DFT results

BaFeV₂O₇ (Pmn2₁); PBE+U; volume of the conventional unit cell 337.9 Å³; number of atoms in the cell 22; volume per atom 15.36 Å³
rock-salt lithium bromide (Fm3̄m); PET-MAD-S 1.6 (machine-learned potential); volume of the conventional unit cell 163.6 Å³; number of formula units Z 4; volume per atom 20.45 Å³
TlCdBr3 (Cmcm); r2SCAN+rVV10; volume of the conventional unit cell (20 atoms) 591.4 Å³
Ba₂GeS₄ (Pnma); DFT-r2SCAN; volume of the conventional unit cell 771.1 Å³; number of formula units Z 4
PbZn₄SeTe₄ (R3m); DFT-HSE06; volume of the conventional unit cell (hexagonal axes) 919.7 Å³; number of formula units Z 3
LaCoAs (I4₁md); r2SCAN+rVV10; volume of the conventional unit cell 241.0 Å³; number of formula units Z 4
GdFeSi (P4/nmm); MACE-MPA-0 (machine-learned potential); volume of the conventional unit cell 107.2 Å³; number of formula units Z 2
CaCdZn₂Te₄ (R3m); DFT (LDA); volume of the conventional unit cell (hexagonal axes, Z = 3) 766.7 Å³; volume per atom 31.94 Å³
Pb (Fm-3m); DFT-PBE; volume of the conventional unit cell (4 atoms) 127.3 Å³
L10 PtZn (P4/mmm); PET-OMAD-S (machine-learned potential); volume of the conventional unit cell (Z = 1) 27.88 Å³; volume per atom 13.94 Å³
BiCdO2I (I4mm); r2SCAN+rVV10; volume of the conventional unit cell 203.6 Å³; number of formula units Z 2
Y₂SeS₂ (Immm); vdW-DF-cx; volume of the conventional unit cell (10 atoms) 268.3 Å³